KCr3F9 (space group Amm2) | r2SCAN+U | V_zz(K): 0.50 ×10²¹ V/m² | asymmetry parameter of the electric field gradient at K: 0.31 | absolute value of eQV_zz/h at the potassium nucleus: 0.724 MHz | highest K NQR frequency: 0.367 MHz
CuInZrTe3 (space group P21/m) | r2SCAN+rVV10 | V_zz(Cu): 1.81 ×10²¹ V/m² | asymmetry parameter of the electric field gradient at Cu: 0.01 | absolute value of eQV_zz/h at the copper nucleus: 9.61 MHz | highest Cu NQR frequency: 4.80 MHz | V_zz(In): 4.60 ×10²¹ V/m² | asymmetry parameter of the electric field gradient at In: 0.16
La2Pd6Ga (space group R-3m) | r2SCAN | V_zz(La): -1.05 ×10²¹ V/m² | asymmetry parameter of the electric field gradient at La: 0.00 | absolute value of eQV_zz/h at the lanthanum nucleus: 5.25 MHz | highest La NQR frequency: 1.12 MHz | V_zz(Pd): -10.6 ×10²¹ V/m² | asymmetry parameter of the electric field gradient at Pd: 0.87
Ti₃RhC (space group Imma, No. 74) | r2SCAN | V_zz(Rh): -4.37 ×10²¹ V/m² | asymmetry parameter of the electric field gradient at Rh: 0.76 | V_zz(C): -0.22 ×10²¹ V/m² | asymmetry parameter of the electric field gradient at C: 0.61
ThNp₂F₁₁ (space group Ibam, No. 72) | r2SCAN+U | V_zz(Th): 32.7 ×10²¹ V/m² | asymmetry parameter of the electric field gradient at Th: 0.19 | absolute value of eQV_zz/h at the thorium nucleus: 2457 MHz | highest Th NQR frequency: 732 MHz
KCuZnS2 (space group Cmme) | r2SCAN | V_zz(K): 0.31 ×10²¹ V/m² | asymmetry parameter of the electric field gradient at K: 0.08 | absolute value of eQV_zz/h at the potassium nucleus: 0.451 MHz | highest K NQR frequency: 0.226 MHz | V_zz(Cu): -11.4 ×10²¹ V/m² | asymmetry parameter of the electric field gradient at Cu: 0.34
Sr₃Ru(CN)₃ (space group P6₃/m, No. 176) | r2SCAN | V_zz(Sr): 6.08 ×10²¹ V/m² | asymmetry parameter of the electric field gradient at Sr: 0.58 | absolute value of eQV_zz/h at the strontium nucleus: 44.9 MHz | highest Sr NQR frequency: 7.27 MHz | V_zz(Ru): 24.1 ×10²¹ V/m² | asymmetry parameter of the electric field gradient at Ru: 0.00
SrCeCuTe₃ (space group Cmcm, No. 63) | r2SCAN+rVV10 | V_zz(Sr): -2.81 ×10²¹ V/m² | asymmetry parameter of the electric field gradient at Sr: 0.35 | absolute value of eQV_zz/h at the strontium nucleus: 20.7 MHz | highest Sr NQR frequency: 3.42 MHz | V_zz(Cu): -0.93 ×10²¹ V/m² | asymmetry parameter of the electric field gradient at Cu: 0.32
SnGeMoO₆ (space group P4₂nm, No. 102) | r2SCAN | V_zz(Sn): 5.78 ×10²¹ V/m² | asymmetry parameter of the electric field gradient at Sn: 0.18 | V_zz(Ge): 2.44 ×10²¹ V/m² | asymmetry parameter of the electric field gradient at Ge: 0.43 | absolute value of eQV_zz/h at the germanium nucleus: 11.6 MHz | highest Ge NQR frequency: 1.90 MHz
Rb2AuF4 (space group P4/mmm) | r2SCAN | V_zz(Rb): 0.59 ×10²¹ V/m² | absolute value of eQV_zz/h at the rubidium nucleus: 1.91 MHz | highest Rb NQR frequency: 0.977 MHz | V_zz(F): 13.4 ×10²¹ V/m² | asymmetry parameter of the electric field gradient at F: 0.03
AcRuSiH (space group P4/nmm, No. 129) | r2SCAN | V_zz(Si): 1.55 ×10²¹ V/m² | asymmetry parameter of the electric field gradient at Si: 0.00 | V_zz(H): 0.00 ×10²¹ V/m²
CsK2AcI6 (space group R3) | r2SCAN+rVV10 | V_zz(Cs): 3.72 ×10²¹ V/m² | asymmetry parameter of the electric field gradient at Cs: 0.00 | absolute value of eQV_zz/h at the cesium nucleus: 0.309 MHz | highest Cs NQR frequency: 0.066 MHz | V_zz(Ac): -3.64 ×10²¹ V/m² | asymmetry parameter of the electric field gradient at Ac: 0.00
brown phase BaNd₂CuO₅ | r2SCAN+U | V_zz(Ba): -7.50 ×10²¹ V/m² | asymmetry parameter of the electric field gradient at Ba: 0.00 | absolute value of eQV_zz/h at the barium nucleus: 42.8 MHz | highest Ba NQR frequency: 21.4 MHz | V_zz(Cu): 1.25 ×10²¹ V/m² | asymmetry parameter of the electric field gradient at Cu: 0.83
In₅Br₃Cl₂ (space group C2/m, No. 12) | r2SCAN+rVV10 | V_zz(Cl): 0.54 ×10²¹ V/m² | asymmetry parameter of the electric field gradient at Cl: 0.05 | absolute value of eQV_zz/h at the chlorine nucleus: 1.07 MHz | highest Cl NQR frequency: 0.533 MHz
C₁₈H₁₃F₃INO₂ (space group P1̄, No. 2) | r2SCAN+rVV10 | V_zz(N): -9.60 ×10²¹ V/m² | asymmetry parameter of the electric field gradient at N: 0.26 | absolute value of eQV_zz/h at the nitrogen nucleus: 4.74 MHz | highest N NQR frequency: 3.87 MHz | V_zz(I): 119 ×10²¹ V/m² | asymmetry parameter of the electric field gradient at I: 0.13
gold(II) sulfate (AuSO₄) (space group Pbca, No. 61) | r2SCAN+rVV10 | V_zz(S): -4.35 ×10²¹ V/m² | asymmetry parameter of the electric field gradient at S: 0.65 | absolute value of eQV_zz/h at the sulfur nucleus: 7.30 MHz | highest S NQR frequency: 3.90 MHz
C11H9FN2O5 (space group P-1) | r2SCAN+rVV10 | V_zz(F): 29.0 ×10²¹ V/m² | asymmetry parameter of the electric field gradient at F: 0.10
Sc₆RhSb₂ (space group P6̄2m, No. 189) | r2SCAN | V_zz(Rh): 9.86 ×10²¹ V/m² | asymmetry parameter of the electric field gradient at Rh: 0.00 | V_zz(Sb): -1.02 ×10²¹ V/m² | asymmetry parameter of the electric field gradient at Sb: 0.00 | absolute value of eQV_zz/h at the antimony nucleus: 13.4 MHz | highest Sb NQR frequency: 4.03 MHz
Sc₄AgAuGa₂ (space group R3̄m, No. 166) | r2SCAN | V_zz(Ag): -0.59 ×10²¹ V/m² | asymmetry parameter of the electric field gradient at Ag: 0.00 | V_zz(Ga): 0.28 ×10²¹ V/m² | asymmetry parameter of the electric field gradient at Ga: 0.00 | absolute value of eQV_zz/h at the gallium nucleus: 1.14 MHz | highest Ga NQR frequency: 0.572 MHz
Ca₂PdAu₃Ga₄ (space group P4̄m2, No. 115) | r2SCAN | V_zz(Ca): 0.93 ×10²¹ V/m² | asymmetry parameter of the electric field gradient at Ca: 0.06 | absolute value of eQV_zz/h at the calcium nucleus: 0.914 MHz | highest Ca NQR frequency: 0.196 MHz | V_zz(Pd): 3.71 ×10²¹ V/m² | asymmetry parameter of the electric field gradient at Pd: 0.00
MgZn₂Al₃ (space group Immm, No. 71) | r2SCAN | V_zz(Mg): -0.21 ×10²¹ V/m² | asymmetry parameter of the electric field gradient at Mg: 0.99 | absolute value of eQV_zz/h at the magnesium nucleus: 1.03 MHz | highest Mg NQR frequency: 0.274 MHz
K₂PaTeO₆ (space group P4mm, No. 99) | r2SCAN | V_zz(K): -0.77 ×10²¹ V/m² | asymmetry parameter of the electric field gradient at K: 0.67 | absolute value of eQV_zz/h at the potassium nucleus: 1.13 MHz | highest K NQR frequency: 0.604 MHz | V_zz(Te): -4.14 ×10²¹ V/m² | asymmetry parameter of the electric field gradient at Te: 0.00
W₂FeIr₉ (space group P4/mmm, No. 123) | r2SCAN | V_zz(Fe): -0.54 ×10²¹ V/m² | asymmetry parameter of the electric field gradient at Fe: 0.23
YFe2Si3 (space group Cmcm) | r2SCAN | V_zz(Y): -2.41 ×10²¹ V/m² | asymmetry parameter of the electric field gradient at Y: 0.97 | V_zz(Fe): -2.06 ×10²¹ V/m² | asymmetry parameter of the electric field gradient at Fe: 0.08